Ca2HfO4 (Pbca) by DFT (r2SCAN) => isochoric heat capacity (50 K) 20.3 J/(mol K), isochoric heat capacity (100 K) 60.2 J/(mol K), isochoric heat capacity (200 K) 115.5 J/(mol K), isochoric heat capacity (298 K) 141.4 J/(mol K), isochoric heat capacity (600 K) 164.5 J/(mol K), isochoric heat capacity (1000 K) 170.8 J/(mol K)
Ni3GaTe2, nanosheet, two layers, turned 180°, Te over Te by PBEsol+DMFT => electronic heat capacity coefficient γ 10.110 mJ/(mol K²)
HfTi2Fe3 (P4/mmm) by DFT (r2SCAN) => energy above hull 54 meV/atom, cohesive energy 5.12 eV/atom, states at Fermi level 0.22 per eV per atom, unenhanced Sommerfeld coefficient 3.18 mJ/(mol K²), density 8.98 g/cm³, formation energy with spin-orbit coupling -0.168 eV/atom
Th2RuPt3Si4 (P-4m2) by DFT (r2SCAN) => energy above hull 0.0 meV/atom, cohesive energy 6.55 eV/atom, states at Fermi level 0.29 per eV per atom, unenhanced Sommerfeld coefficient 6.9 mJ/(mol K²), density 11.9 g/cm³, formation energy with spin-orbit coupling -1.160 eV/atom
HfPdAl2 (P4/mmm) by DFT (r2SCAN) => energy above hull 53 meV/atom, cohesive energy 5.10 eV/atom, states at Fermi level 0.27 per eV per atom, unenhanced Sommerfeld coefficient 2.60 mJ/(mol K²), density 8.63 g/cm³, formation energy with spin-orbit coupling -0.689 eV/atom
BaBiO(BO3) (C2/m) by DFT (r2SCAN) => vibrational entropy (50 K) 23.1 J/(mol K), vibrational entropy (100 K) 62.3 J/(mol K), vibrational entropy (200 K) 126.0 J/(mol K), vibrational entropy (298 K) 173.6 J/(mol K), vibrational entropy (600 K) 273.0 J/(mol K), vibrational entropy (1000 K) 355.6 J/(mol K)
silver hexafluoroarsenate (AgAsF6) (R-3) by DFT (r2SCAN) => vibrational entropy (50 K) 51.2 J/(mol K), vibrational entropy (100 K) 98.4 J/(mol K), vibrational entropy (200 K) 172.8 J/(mol K), vibrational entropy (298 K) 231.2 J/(mol K), vibrational entropy (600 K) 353.6 J/(mol K), vibrational entropy (1000 K) 451.2 J/(mol K)
BaRhPtSn2 (P4/nmm) by DFT (r2SCAN) => energy above hull 0.0 meV/atom, cohesive energy 4.71 eV/atom, states at Fermi level 0.62 per eV per atom, unenhanced Sommerfeld coefficient 7.25 mJ/(mol K²), density 9.41 g/cm³, formation energy with spin-orbit coupling -0.763 eV/atom
Ti3C (R-3c) by PBEsol+DMFT => electronic heat capacity coefficient γ 7.608 mJ/(mol K²)
ScAu3 (Pmmn) by DFT (r2SCAN) => energy above hull 10 meV/atom, cohesive energy 4.26 eV/atom, states at Fermi level 0.38 per eV per atom, unenhanced Sommerfeld coefficient 3.60 mJ/(mol K²), density 14.72 g/cm³, formation energy with spin-orbit coupling -0.699 eV/atom
Sr3Ag3Au8 (Immm) by DFT (r2SCAN) => energy above hull 21 meV/atom, cohesive energy 3.47 eV/atom, states at Fermi level 0.27 per eV per atom, unenhanced Sommerfeld coefficient 9.0 mJ/(mol K²), density 11.45 g/cm³, formation energy with spin-orbit coupling -0.511 eV/atom
MgNi2Zn (I4/mmm) by DFT (r2SCAN) => energy above hull 46 meV/atom, cohesive energy 3.30 eV/atom, states at Fermi level 0.27 per eV per atom, unenhanced Sommerfeld coefficient 2.56 mJ/(mol K²), density 6.93 g/cm³
Sc2Zr2Ti3MnP4 (Cmm2) by PBEsol+DMFT => electronic heat capacity coefficient γ 44.58 mJ/(mol K²)
Ba6RhS (R-3) by DFT (r2SCAN) => energy above hull 90 meV/atom, cohesive energy 3.23 eV/atom, states at Fermi level 0.70 per eV per atom, unenhanced Sommerfeld coefficient 13.20 mJ/(mol K²), density 4.02 g/cm³
Sc3Si2 (P4/mbm) by DFT (r2SCAN) => energy above hull 54 meV/atom, cohesive energy 5.05 eV/atom, states at Fermi level 0.75 per eV per atom, unenhanced Sommerfeld coefficient 8.85 mJ/(mol K²), density 3.27 g/cm³
NiPd6Zn5 (Cmmm) by DFT (r2SCAN) => energy above hull 18 meV/atom, cohesive energy 3.55 eV/atom, states at Fermi level 0.32 per eV per atom, unenhanced Sommerfeld coefficient 9.0 mJ/(mol K²), density 10.31 g/cm³
ErCu4Al8 (I4/mmm) by DFT (r2SCAN) => energy above hull 0.0 meV/atom, states at Fermi level 0.25 per eV per atom, unenhanced Sommerfeld coefficient 7.8 mJ/(mol K²), density 5.48 g/cm³
NiRhCu6 (Amm2) by DFT (r2SCAN) => energy above hull 35 meV/atom, cohesive energy 4.15 eV/atom, states at Fermi level 0.48 per eV per atom, unenhanced Sommerfeld coefficient 9.12 mJ/(mol K²), density 9.64 g/cm³
CrNi9Zn2 (P4/mmm) by DFT (r2SCAN) => energy above hull 6 meV/atom, cohesive energy 4.10 eV/atom, states at Fermi level 0.70 per eV per atom, unenhanced Sommerfeld coefficient 19.9 mJ/(mol K²), density 8.97 g/cm³
Sc6CBi2 (Fm-3m) by DFT (r2SCAN) => energy above hull 68 meV/atom, cohesive energy 4.61 eV/atom, states at Fermi level 0.58 per eV per atom, unenhanced Sommerfeld coefficient 12.33 mJ/(mol K²), density 6.08 g/cm³, formation energy with spin-orbit coupling -0.549 eV/atom
HfZrNbS6 (P312) by PBEsol+DMFT => electronic heat capacity coefficient γ 12.942 mJ/(mol K²)
HgAlSe (P-6m2) by r2SCAN+rVV10 => energy above hull 96 meV/atom, cohesive energy 2.85 eV/atom, states at Fermi level 0.05 per eV per atom, unenhanced Sommerfeld coefficient 0.33 mJ/(mol K²), density 6.30 g/cm³, formation energy with spin-orbit coupling -0.457 eV/atom
CsCoCl3·2H2O (Pcca) by r2SCAN+U => isochoric heat capacity (50 K) 62 J/(mol K), isochoric heat capacity (100 K) 117 J/(mol K), isochoric heat capacity (200 K) 165 J/(mol K), isochoric heat capacity (298 K) 188 J/(mol K), isochoric heat capacity (600 K) 219 J/(mol K), isochoric heat capacity (1000 K) 236 J/(mol K)
Y2Zn3Sn3 (Pmmm) by DFT (r2SCAN) => energy above hull 119 meV/atom, cohesive energy 3.21 eV/atom, states at Fermi level 0.38 per eV per atom, unenhanced Sommerfeld coefficient 7.20 mJ/(mol K²), density 6.95 g/cm³, formation energy with spin-orbit coupling -0.406 eV/atom